We ran r²SCAN+rVV10 on C₂₈H₃₂ClCuN₈S₄ in I4̄ and found that its principal component of the electric field gradient at the copper site is 0.00 ×10²¹ V/m², its principal component of the electric field gradient at the sulfur site is 21.1 ×10²¹ V/m², its S quadrupolar asymmetry parameter ηQ is 0.22, its S quadrupolar coupling magnitude is 35.3 MHz, its highest pure quadrupole resonance frequency of sulfur is 17.8 MHz and its principal component of the electric field gradient at the chlorine site is -2.62 ×10²¹ V/m².
We ran DFT (r2SCAN) on ZrHfCuS₄ in Imma and found that its principal component of the electric field gradient at the copper site is -0.06 ×10²¹ V/m², its Cu quadrupolar asymmetry parameter ηQ is 0.34, its Cu quadrupolar coupling magnitude is 0.307 MHz, its highest pure quadrupole resonance frequency of copper is 0.157 MHz, its principal component of the electric field gradient at the hafnium site is 4.82 ×10²¹ V/m² and its Hf quadrupolar asymmetry parameter ηQ is 0.92.
We ran DFT (r2SCAN) on Sn₂ZnAu₈ in C2/m and found that its principal component of the electric field gradient at the zinc site is -3.49 ×10²¹ V/m², its Zn quadrupolar asymmetry parameter ηQ is 0.28, its Zn quadrupolar coupling magnitude is 10.3 MHz, its highest pure quadrupole resonance frequency of zinc is 3.04 MHz, its principal component of the electric field gradient at the tin site is 5.11 ×10²¹ V/m² and its Sn quadrupolar asymmetry parameter ηQ is 0.87.
We ran DFT (r2SCAN) on PtHf₂N in Cmcm and found that its principal component of the electric field gradient at the nitrogen site is 0.66 ×10²¹ V/m², its N quadrupolar asymmetry parameter ηQ is 0.05, its N quadrupolar coupling magnitude is 0.328 MHz and its highest pure quadrupole resonance frequency of nitrogen is 0.250 MHz.
When V6ZnGa in Amm2 is calculated with DFT (r2SCAN), the principal component of the electric field gradient at the zinc site is 0.60 ×10²¹ V/m², the Zn quadrupolar asymmetry parameter ηQ is 0.87, the Zn quadrupolar coupling magnitude is 1.78 MHz, the highest pure quadrupole resonance frequency of zinc is 0.480 MHz, the principal component of the electric field gradient at the gallium site is 0.36 ×10²¹ V/m² and the Ga quadrupolar asymmetry parameter ηQ is 0.23.
We ran DFT (r2SCAN) on ScHf2Rh4Zn in R-3m and found that its principal component of the electric field gradient at the scandium site is -0.02 ×10²¹ V/m², its principal component of the electric field gradient at the hafnium site is 1.75 ×10²¹ V/m², its Hf quadrupolar asymmetry parameter ηQ is 0.00, its Hf quadrupolar coupling magnitude is 142 MHz, its highest pure quadrupole resonance frequency of hafnium is 30.5 MHz and its principal component of the electric field gradient at the zinc site is 0.04 ×10²¹ V/m².
We ran DFT (r2SCAN) on Al₉Pt₂La in I4₁/amd and found that its principal component of the electric field gradient at the lanthanum site is -1.37 ×10²¹ V/m², its La quadrupolar asymmetry parameter ηQ is 0.00, its La quadrupolar coupling magnitude is 6.84 MHz and its highest pure quadrupole resonance frequency of lanthanum is 1.46 MHz.
When ReAg₂CsBr₈ in P1̄ is calculated with r²SCAN+rVV10, the principal component of the electric field gradient at the rhenium site is 10.5 ×10²¹ V/m², the Re quadrupolar asymmetry parameter ηQ is 0.32, the Re quadrupolar coupling magnitude is 491 MHz and the highest pure quadrupole resonance frequency of rhenium is 145 MHz.
When CsTl2HgCl5 in I4/mcm is calculated with r²SCAN+rVV10, the principal component of the electric field gradient at the cesium site is -1.74 ×10²¹ V/m², the Cs quadrupolar asymmetry parameter ηQ is 0.00, the Cs quadrupolar coupling magnitude is 0.144 MHz, the highest pure quadrupole resonance frequency of cesium is 0.031 MHz and the principal component of the electric field gradient at the thallium site is -7.56 ×10²¹ V/m².
We ran DFT (r2SCAN) on Pt12In3Sb in P4/mmm and found that its principal component of the electric field gradient at the antimony site is 1.09 ×10²¹ V/m², its Sb quadrupolar asymmetry parameter ηQ is 0.00, its Sb quadrupolar coupling magnitude is 14.3 MHz and its highest pure quadrupole resonance frequency of antimony is 4.28 MHz.
When In₃Ba in Cmcm is calculated with DFT (r2SCAN), the principal component of the electric field gradient at the barium site is -2.35 ×10²¹ V/m², the Ba quadrupolar asymmetry parameter ηQ is 0.40, the Ba quadrupolar coupling magnitude is 13.4 MHz and the highest pure quadrupole resonance frequency of barium is 6.88 MHz.
We ran r²SCAN+rVV10 on Hf4Bi3Te in Pmmn and found that its principal component of the electric field gradient at the tellurium site is 7.58 ×10²¹ V/m² and its Te quadrupolar asymmetry parameter ηQ is 0.32.